CdIn4Sb4S (space group Cm, no. 8) by G0W0 from r2SCAN (with r2SCAN's spin-orbit coupling added) → calculated lowest direct G₀W₀ quasiparticle gap including SOC 0.18 eV, calculated Eg,dir − Eg (G0W0+SOC) 0.00 eV
SiAsS (space group Pnna, no. 52) by G0W0 from r2SCAN (with r2SCAN's spin-orbit coupling added) → calculated lowest direct G₀W₀ quasiparticle gap including SOC 3.55 eV, calculated Eg,dir − Eg (G0W0+SOC) 0.21 eV
LiCaBi (space group Pnma) by G0W0 from r2SCAN (with r2SCAN's spin-orbit coupling added) → calculated lowest direct G₀W₀ quasiparticle gap including SOC 1.05 eV, calculated Eg,dir − Eg (G0W0+SOC) 0.04 eV
CaBi2O4 (space group P42/mbc) by G0W0 from r2SCAN (with r2SCAN's spin-orbit coupling added) → calculated lowest direct G₀W₀ quasiparticle gap including SOC 4.23 eV, calculated Eg,dir − Eg (G0W0+SOC) 0.00 eV
Ca2Zn2As2S (space group R-3m, no. 166) by G0W0 from r2SCAN (with r2SCAN's spin-orbit coupling added) → calculated lowest direct G₀W₀ quasiparticle gap including SOC 1.86 eV, calculated Eg,dir − Eg (G0W0+SOC) 0.00 eV
Tl6Ti2O7 (space group C2/m) by G0W0 from r2SCAN (with r2SCAN's spin-orbit coupling added) → calculated lowest direct G₀W₀ quasiparticle gap including SOC 2.34 eV, calculated Eg,dir − Eg (G0W0+SOC) 0.06 eV
HfO2 (space group Pca21, no. 29) by G0W0 from r2SCAN (with r2SCAN's spin-orbit coupling added) → calculated lowest direct G₀W₀ quasiparticle gap including SOC 6.76 eV, calculated Eg,dir − Eg (G0W0+SOC) 0.29 eV
chalcopyrite CdGeP2 (space group I-42d) by G0W0 from r2SCAN (with r2SCAN's spin-orbit coupling added) → calculated lowest direct G₀W₀ quasiparticle gap including SOC 1.65 eV, calculated Eg,dir − Eg (G0W0+SOC) 0.00 eV
Ag2MgSiTe4 (space group I-42m, no. 121) by G0W0 from r2SCAN (with r2SCAN's spin-orbit coupling added) → calculated lowest direct G₀W₀ quasiparticle gap including SOC 1.45 eV, calculated Eg,dir − Eg (G0W0+SOC) 0.00 eV